Computed values

| Formula | Symmetry | Theory | Volume per atom [Å^3/atom] |
|---|---|---|---|
| Lu$_{2}$Hf$_{2}$O$_{7}$ | Ama2 | HSE | 12.6 |